DFT results

H8Rh3 (space group Pm-3m) | r2SCAN | volume 6.7 Å³ per atom